Calculations on CaZrTeO6 [P312] with r2SCAN yield a stiffness coefficient c11 of 239 GPa, a stiffness coefficient c12 of 121 GPa, a stiffness coefficient c13 of 54.5 GPa, a stiffness coefficient c33 of 105 GPa, a stiffness coefficient c44 of 42.0 GPa and a stiffness coefficient c15 of -8.1 GPa.

Calculations on GeO₂ [I4̄2d] with r2SCAN yield a stiffness coefficient c11 of 63.1 GPa, a stiffness coefficient c12 of -7.1 GPa, a stiffness coefficient c13 of 24.1 GPa, a stiffness coefficient c33 of 53.1 GPa, a stiffness coefficient c44 of 19.5 GPa and a stiffness coefficient c66 of 17.9 GPa.

Calculations on Y₂Rh₆P [Fm3̄m] with r2SCAN yield a stiffness coefficient c11 of 272 GPa, a stiffness coefficient c12 of 138 GPa and a stiffness coefficient c44 of 52.4 GPa.

With r2SCAN, we obtain for Ti₆Ga₂C [P6̄2m] a stiffness coefficient c11 of 264 GPa, a stiffness coefficient c12 of 69.7 GPa, a stiffness coefficient c13 of 95.9 GPa, a stiffness coefficient c33 of 248 GPa and a stiffness coefficient c44 of 119 GPa.

Calculations on Y₂CuGe₂O₈ [Cm] with r2SCAN yield a stiffness coefficient c11 of 190 GPa, a stiffness coefficient c12 of 91.5 GPa, a stiffness coefficient c13 of 74.2 GPa, a stiffness coefficient c22 of 275 GPa, a stiffness coefficient c23 of 67.1 GPa and a stiffness coefficient c33 of 139 GPa.

With r2SCAN, we obtain for YMg4Ag [Pmma] a stiffness coefficient c44 of 38.6 GPa, a stiffness coefficient c55 of 28.8 GPa and a stiffness coefficient c66 of 55.7 GPa.

With r2SCAN, we obtain for ScMgNiIr [F-43m] a stiffness coefficient c11 of 181 GPa, a stiffness coefficient c12 of 109 GPa and a stiffness coefficient c44 of 80.2 GPa.

With r2SCAN, we obtain for Sr₅Zn₆ [Cmmm] a stiffness coefficient c44 of 14.7 GPa, a stiffness coefficient c55 of 15.7 GPa and a stiffness coefficient c66 of 10.8 GPa.

Calculations on AgAs₂ [P2₁/c] with r2SCAN yield a stiffness coefficient c44 of 27.5 GPa, a stiffness coefficient c55 of 31.6 GPa, a stiffness coefficient c66 of 24.5 GPa, a stiffness coefficient c15 of 1.3 GPa, a stiffness coefficient c25 of -4.7 GPa and a stiffness coefficient c35 of -15.4 GPa.

With r2SCAN, we obtain for Sr2O(SO4) [C2/m] (remark: elastically unstable) a stiffness coefficient c46 of -11.1 GPa.

With r2SCAN, we obtain for BaB4Se7 [Pmn21] a stiffness coefficient c11 of 98.6 GPa, a stiffness coefficient c12 of 36.1 GPa, a stiffness coefficient c13 of 25.0 GPa, a stiffness coefficient c22 of 123 GPa, a stiffness coefficient c23 of 15.7 GPa and a stiffness coefficient c33 of 129 GPa.

With r2SCAN, we obtain for Sr₂Pd₄Ga₃Sn [P4̄m2] a stiffness coefficient c11 of 122 GPa, a stiffness coefficient c12 of 55.1 GPa, a stiffness coefficient c13 of 76.2 GPa, a stiffness coefficient c33 of 111 GPa, a stiffness coefficient c44 of 30.4 GPa and a stiffness coefficient c66 of 14.9 GPa.

Calculations on YTaO₄ [P2₁/c] with r2SCAN yield a stiffness coefficient c44 of 138 GPa, a stiffness coefficient c55 of 102 GPa, a stiffness coefficient c66 of 153 GPa, a stiffness coefficient c15 of 42.2 GPa, a stiffness coefficient c25 of -22.6 GPa and a stiffness coefficient c35 of 41.7 GPa.

Calculations on BiRhSe [P213] with r2SCAN yield a stiffness coefficient c11 of 216 GPa, a stiffness coefficient c12 of 59.5 GPa and a stiffness coefficient c44 of 54.0 GPa.

Calculations on Nb₄SnC₂S [P6̄m2] with r2SCAN yield a stiffness coefficient c11 of 280 GPa, a stiffness coefficient c12 of 97.7 GPa, a stiffness coefficient c13 of 144 GPa, a stiffness coefficient c33 of 292 GPa and a stiffness coefficient c44 of 103 GPa.

Calculations on BiFeOTe₂ [P1] with r2SCAN yield a stiffness coefficient c44 of 22.4 GPa, a stiffness coefficient c55 of 16.3 GPa, a stiffness coefficient c66 of 17.0 GPa, a stiffness coefficient c14 of -4.7 GPa, a stiffness coefficient c15 of -0.1 GPa and a stiffness coefficient c16 of -16.0 GPa.

With r2SCAN+rVV10, we obtain for C14H10N2NiO4S4 [P-1] a stiffness coefficient c24 of -4.9 GPa, a stiffness coefficient c25 of -4.2 GPa, a stiffness coefficient c26 of -1.1 GPa, a stiffness coefficient c34 of -24.3 GPa, a stiffness coefficient c35 of -38.4 GPa and a stiffness coefficient c36 of 16.7 GPa.

With r2SCAN, we obtain for Sc12C5N [C2/m] a stiffness coefficient c44 of 14.2 GPa, a stiffness coefficient c55 of 14.5 GPa, a stiffness coefficient c66 of 78.0 GPa, a stiffness coefficient c15 of 12.0 GPa, a stiffness coefficient c25 of -11.9 GPa and a stiffness coefficient c35 of 0.0 GPa.

With r2SCAN+U, we obtain for MgMnO₂ [P2₁/m] a stiffness coefficient c46 of 14.6 GPa.

Calculations on Y₄IrTeSe₂ [P2/m] with r2SCAN+rVV10 yield a stiffness coefficient c46 of 18.8 GPa.

Calculations on ZnCrO₄ [Cmcm] with r2SCAN yield a stiffness coefficient c44 of 41.4 GPa, a stiffness coefficient c55 of 42.9 GPa and a stiffness coefficient c66 of 42.3 GPa.

With r2SCAN+rVV10, we obtain for Y₆PtTe₅ [C2/m] a stiffness coefficient c44 of 44.2 GPa, a stiffness coefficient c55 of 44.3 GPa, a stiffness coefficient c66 of 35.4 GPa, a stiffness coefficient c15 of -12.0 GPa, a stiffness coefficient c25 of 12.2 GPa and a stiffness coefficient c35 of -0.3 GPa.

With r2SCAN+U, we obtain for BaLaMn2O6 [P4/mmm] a stiffness coefficient c11 of 289 GPa, a stiffness coefficient c12 of 118 GPa, a stiffness coefficient c13 of 115 GPa, a stiffness coefficient c33 of 295 GPa, a stiffness coefficient c44 of 116 GPa and a stiffness coefficient c66 of 119 GPa.

With r2SCAN, we obtain for SrPdZn [Pnma] a stiffness coefficient c44 of 35.2 GPa, a stiffness coefficient c55 of 26.0 GPa and a stiffness coefficient c66 of 22.4 GPa.

Calculations on Ti₃MoRh [Cmcm] with r2SCAN yield a stiffness coefficient c44 of 61.3 GPa, a stiffness coefficient c55 of 120 GPa and a stiffness coefficient c66 of 63.2 GPa.

With r2SCAN, we obtain for Mg₃Ag₄ [I4/mmm] a stiffness coefficient c11 of 87.1 GPa, a stiffness coefficient c12 of 68.5 GPa, a stiffness coefficient c13 of 67.7 GPa, a stiffness coefficient c33 of 87.3 GPa, a stiffness coefficient c44 of 53.5 GPa and a stiffness coefficient c66 of 56.5 GPa.

With r2SCAN, we obtain for Na₃MgHP₂O₈ [P1̄] a stiffness coefficient c44 of 39.4 GPa, a stiffness coefficient c55 of 47.8 GPa, a stiffness coefficient c66 of 50.4 GPa, a stiffness coefficient c14 of 4.0 GPa, a stiffness coefficient c15 of 7.4 GPa and a stiffness coefficient c16 of 5.5 GPa.

With r2SCAN, we obtain for Mn6CN2 [P-31m] a stiffness coefficient c11 of 205 GPa, a stiffness coefficient c12 of 33.3 GPa, a stiffness coefficient c13 of 41.0 GPa, a stiffness coefficient c33 of 198 GPa, a stiffness coefficient c44 of 92.7 GPa and a stiffness coefficient c15 of 2.7 GPa.

Calculations on YRuPtSi2 [I-4m2] with r2SCAN yield a stiffness coefficient c11 of 295 GPa, a stiffness coefficient c12 of 136 GPa, a stiffness coefficient c13 of 98.0 GPa, a stiffness coefficient c33 of 289 GPa, a stiffness coefficient c44 of 99.2 GPa and a stiffness coefficient c66 of 141 GPa.

Calculations on Ba₂B₂O₅ [P2₁/c] with r2SCAN yield a stiffness coefficient c11 of 93.1 GPa, a stiffness coefficient c12 of 61.8 GPa, a stiffness coefficient c13 of 58.5 GPa, a stiffness coefficient c22 of 130 GPa, a stiffness coefficient c23 of 41.1 GPa and a stiffness coefficient c33 of 87.9 GPa.

Calculations on BaLaCuSe₃ [Pnma] with r2SCAN+rVV10 yield a stiffness coefficient c44 of 36.3 GPa, a stiffness coefficient c55 of 20.6 GPa and a stiffness coefficient c66 of 28.0 GPa.

With r2SCAN+rVV10, we obtain for C28H34N4O2 [P-1] a stiffness coefficient c24 of -18.7 GPa, a stiffness coefficient c25 of -1.7 GPa, a stiffness coefficient c26 of -4.8 GPa, a stiffness coefficient c34 of -2.7 GPa, a stiffness coefficient c35 of -0.4 GPa and a stiffness coefficient c36 of -1.2 GPa.